Formula  Space group  Theory  Magnetic moment [μB per formula unit]
Ca3Lu2Ge5  Pnma, no. 62  r²SCAN  0.00